Simulation summary

Fe2Mn (Cmcm)
functional: PET-OMat-S (machine-learned potential)
K0: 208 GPa

Ca3SrSi2 (Pmc21)
functional: HSE06 + SOC
Seebeck coefficient at zero doping and T = 600 K: -290 μV/K
Seebeck coefficient at zero doping and T = 900 K: -253 μV/K

VZnCsP6O18 (P1)
functional: r2SCAN+U shifted to the HSE06 gap
refractive index at 589 nm in a direction 49° from the b axis: 1.55
n at 589 nm along the indicatrix axis 43° from the crystallographic c axis: 1.56
index of refraction at 44° to the a-axis for a wavelength of 589 nm: 1.59

Zn2TaN3 (Cmc21), at 300 K
functional: DFT (r2SCAN)
κL along a in a single 100 nm grain: 9.9 W/(m K)
intragranular κ_lat along the b axis (grain size 100 nm): 10 W/(m K)
c-axis κph within one 100 nm crystallite: 12 W/(m K)

monoclinic wolframite-type cupric tungstate (P2/c)
functional: r2SCAN+U+rVV10
calculated smallest direct gap: 1.95 eV

Sm3K9Si12O32F2 (P-1)
functional: DFT (r2SCAN)
2p orbital population per O atom (occupied states): 5.2
centre of gravity of the occupied O 2p states with respect to the top of the valence band: -2.37 eV
2p orbital population per F atom (occupied states): 5.9
centre of gravity of the occupied F 2p states with respect to the top of the valence band: -0.80 eV

Co17Eu2(10-11) slab (R-3m)
functional: RPBE
ΔE_ads of undissociated N2 at the RPBE level: -0.60 eV

La0.5Bi0.5ScO3/KTa0.75Nb0.25O3 on La0.5Bi0.5ScO3(001)
functional: a dielectric-dependent hybrid + SOC
remark: this method failed a lab check: barrier for electrons
conduction band offset (KTa0.75Nb0.25O3 relative to La0.5Bi0.5ScO3): -1.190 eV

triclinic HfZrO4(110) [baddeleyite (110)] covered by orthorhombic CaCl2(010)
functional: r2SCAN+rVV10
work per unit area to separate the interface into two free surfaces: 0.94 J m⁻²
minimum atom–atom distance between film and substrate: 2.27 angstrom
dipole-induced potential shift at the interface: 0.61 eV

o-hafnium(IV) oxide (Pca21), Sr_Hf–Ti_Hf complex
functional: PBE0
remark: the host may rearrange around Sr_Hf–Ti_Hf(0)
ε(2-/0) − Ev: 1.79 eV

AgBO2 (C2/c)
functional: DFT (LDA)
direction-averaged hole mass mh (harmonic mean): 2.023 m0
GH: 34.17 GPa
isotropic Young's modulus in the Voigt–Reuss–Hill (VRH) scheme: 93.03 GPa
ν_VRH: 0.361
polycrystalline longitudinal sound velocity: 5.366 km/s

rhombohedral B(10-11) covered by trigonal CaSb2O6(11-20)
functional: r2SCAN+rVV10
work per unit area to separate the interface into two free surfaces: 4.15 J m⁻²
minimum atom–atom distance between film and substrate: 1.41 angstrom

C16H16N2O3 (P-1)
functional: r2SCAN+rVV10
2p orbital population per N atom (occupied states): 3.3
centre of gravity of the occupied N 2p states with respect to the top of the valence band: -5.56 eV

Fm-3m SrTe(100) on Fm-3m Mg2Sn(110)
functional: r2SCAN+rVV10 with HSE06 band edges
valence band offset (SrTe relative to Mg2Sn): -2.00 eV
conduction band offset (SrTe relative to Mg2Sn): 0.160 eV

amorphous Ge25In16Sb11Se48
functional: r2SCAN+rVV10
remark: a learned potential made the glass; this method failed its lab check; its conductivities tend to be low
thermal conductivity (Allen-Feldman, 100 K): 0.175 W/(m K)
thermal conductivity (Allen-Feldman, 150 K): 0.188 W/(m K)
thermal conductivity (Allen-Feldman, 200 K): 0.193 W/(m K)
thermal conductivity (Allen-Feldman, 250 K): 0.196 W/(m K)
thermal conductivity (Allen-Feldman, 400 K): 0.199 W/(m K)
thermal conductivity (Allen-Feldman, 500 K): 0.199 W/(m K)

double perovskite MgBa2TeO6, absolute temperature 600 K
functional: DFT (r2SCAN)
frequency at 50% cumulative lattice thermal conductivity for 100 nm grains: 77 cm-1
frequency at 90% cumulative lattice thermal conductivity for 100 nm grains: 285 cm-1

Cu2Mg2Ca3Sb4(10-11) slab (P-3m1), terminated by Cu over Sb, Ca, Mg and Sb, from the bulk band edges
functional: hybrid DFT (HSE06)
surface electron affinity χ: 2.95 eV

VAl2MgO6 (P1), absolute temperature 600 K
functional: r2SCAN+U
median mean free path of heat carriers: 17 nm
median heat-carrier speed: 5.2 km/s
median τph (heat carriers): 2.6 ps

Sr2RaPo3 (P-3m1)
functional: r2SCAN+rVV10 shifted to the HSE06 gap
ordinary index no at 589 nm (E ⊥ c): 2.85
refractive index along the c axis at 589 nm: 2.89

K3Al2(PO4)3 (Pna21)
functional: DFT (r2SCAN)
ΔEf: -2.72 eV/atom

Ni3PdSe8 (C2/m)
functional: r2SCAN+rVV10
width of the hyperbolic region: 0.00 eV
⟨ε2^inter⟩ (800–2500 nm): 23

RbGa(NH2)4 (P4/n)
functional: r2SCAN+rVV10
energy spacing of the two uppermost valence bands: 0.00 eV

ScPd2Cu (I4/mmm), (100) surface, 10.1 Å film
functional: r2SCAN+SOC
density of states within about 0.2 eV of the Fermi energy: 0.412 states/eV per atom

RbNpP2O8 (C2/m)
functional: hybrid DFT (HSE06)
calculated VBM–CBM gap: 3.02 eV

PbSnO3/KTaO3 on KTaO3(001)
functional: a dielectric-dependent hybrid + SOC
remark: this method failed a lab check: barrier for electrons
conduction band offset (KTaO3 relative to PbSnO3): 0.0232 eV

RuMn5V4 (P4/mmm)
functional: DFT (r2SCAN)
reflectivity for light of wavelength 450 nm: 53 %
reflectivity for light of wavelength 550 nm: 52 %
reflectivity for light of wavelength 633 nm: 51 %
reflectivity for light of wavelength 650 nm: 51 %

phenakite-type Be2GeO4
functional: DFT (r2SCAN)
energy above the ground-state hull: 0.0 meV/atom
cohesive energy per atom: 5.76 eV/atom
mass per unit volume: 3.89 g/cc
measured: density 3.868 g/cm³ (R-3)

Cs2SeBr4Cl2 (I4/mmm)
functional: r2SCAN+rVV10
me* (∥ ab): 0.40 m0
effective mass of electrons along the crystallographic c axis: 0.80 m0

Cr2CaAs2 (P-3m1)
functional: DFT (LDA)
remark: not the ground state; doubtful: it relaxed to a cell whose proportions differ from the given one's by over 8%
atomic volume: 17.4 Å3/atom

Al5NiHf (P4/mmm)
functional: DFT (r2SCAN)
dNN(Ni–Al): 2.44 angstrom
Al–Al nearest-neighbor distance: 2.63 angstrom
dNN(Hf–Al): 2.86 angstrom

rubidium thiobarbiturate (C2/m)
functional: DFT (r2SCAN)
principal EFG component Vzz at the S site: 21.5 ×10²¹ V/m²
ηQ(S): 0.57
size of the S NMR quadrupolar coupling CQ: 36.1 MHz
highest S NQR frequency: 19.0 MHz

Rh2RuZr5 (Pbam)
functional: DFT (r2SCAN)
reflectivity for light of wavelength 450 nm: 53 %
reflectivity for light of wavelength 550 nm: 57 %
reflectivity for light of wavelength 633 nm: 62 %
reflectivity for light of wavelength 650 nm: 62 %